Computed values

| Compound | Space group | Method | Result |
|---|---|---|---|
| TaIr5 | C2/m | HSE06 | cell volume (12 atoms) 174.1 Å³ |
| monoclinic ZnSrF4 | No. 14 | r2SCAN | conventional cell volume (12 atoms) 164.9 Å³ |